Simulation summary

BLYP predicts that LiSn2As2 (#166) has a unit cell volume (hexagonal axes, Z = 3) of 401.7 Å³. r2SCAN predicts that KAl(SO4)2 (#164) has a volume of the unit cell of 162.6 Å³, a number of atoms in the cell of 12 and a volume per atom of 13.55 Å³. PET-OMat-S (machine-learned potential) gives In2O3 (#148) a volume of the conventional unit cell (hexagonal axes, Z = 6) of 422.5 Å³ and a volume per atom of 14.08 Å³. r2SCAN predicts that MgZn3Cd2S4Se2 (#1) has a volume of the unit cell of 274.5 Å³, a number of formula units Z of 1 and a volume per atom of 22.88 Å³. rSCAN predicts that rock-salt NaCl has a cell volume V of 175.0 Å³ and a number of atoms in the cell of 8. r2SCAN gives Zn5Ga16Ge3As24 (#3) a unit cell volume (48 atoms) of 1086 Å³. BEEF-vdW predicts that HfSnPtSeS5 (#1) has a cell volume (9 atoms) of 223.4 Å³. rev-vdW-DF2 gives WMoTe4 (#187) a cell volume of 152.5 Å³ and a number of formula units Z of 1.